- Rb₂CaNpO₆ (Fm3̄m): r2SCAN volume of the conventional unit cell (40 atoms) 650.8 Å³
- HfNb₂Mo₈ (C2/m): PBEsol unit-cell volume 353.2 Å³, number of atoms in the cell 22, volume per atom 16.05 Å³
- SrCaZr₂O₆ (Pmn2₁): r2SCAN unit cell volume (20 atoms) 269.1 Å³, volume per atom 13.45 Å³
- Ni2TeS (I-42d): r2SCAN unit cell volume 288.2 Å³, number of formula units Z 4, volume per atom 18.01 Å³